Calculated properties

crystal & symmetry & functional & remark & r2SCAN activation energy for dissociation of adsorbed NH$_{3}$ [eV] & energy barrier for dissociating gaseous NH$_{3}$ on the surface (r²SCAN) [eV] & r2SCAN energy of NH$_{3}$ fragments coadsorbed on neighboring sites [eV] & energy of the NH$_{3}$ dissociation transition state with the r2SCAN functional [eV] \\
\hline
Y$_{5}$P$_{4}$Se(010) & Immm & r2SCAN meta-GGA & on (010), N next to Y, H to P and Y & 1.36 & 0.36 & 0.36 & 0.358 \\